Simulation summary

monoclinic CoCdLi2N2 in Cm, #8 / DFT (PBEsol) (remark: doubtful: a reported test of magnetic order or of stability may not show what is said of it) / unit cell volume (12 atoms): 131.9 Å³